Calculations on Ta2MnFe3 [R-3m] with r²SCAN yield a total spin moment of 7.57 μB per formula unit.
With r²SCAN, we obtain for Fe5NiPt2 [Pbam] a total spin moment of 16.4 μB per formula unit.